Calculated properties

formula & symmetry & case & method & result \\
\hline
cubic Fr$_{2}$KYF$_{6}$ & Fm$\bar{3}$m & - & r2SCAN & energy above hull 0.0 meV/atom; density 5.32 g/cm³; formation energy with spin-orbit coupling -3.571 eV/atom \\
monoclinic BiWSbO$_{6}$ & C2 & conduction electrons & HSE06 + spin-orbit coupling & Seebeck coefficient at 900 K (doping 1e+18 per cm³) -645 μV/K; Seebeck coefficient at 900 K (doping 1e+19 per cm³) -447 μV/K; Seebeck coefficient at 900 K (doping 1e+20 per cm³) -252 μV/K; Seebeck coefficient at 900 K (doping 1e+21 per cm³) -89 μV/K \\
Ag2TeF6 & P42/mnm & - & r2SCAN+rVV10 & magnetic moment 0.00 μB per atom \\
orthorhombic K$_{4}$TlCl$_{5}$ & Immm & - & r2SCAN+rVV10 shifted to the HSE06 gap & refractive index at 589 nm (along a) 1.69; refractive index at 589 nm (along b) 1.72; refractive index at 589 nm (along c) 1.69 \\